First-principles data

With r²SCAN, we obtain for ScZnAlSn (space group Pmmm, orthorhombic) a nearest neighbours (Sc–Al) of 2.97 Å and a nearest neighbours (Zn–Sn) of 2.97 Å.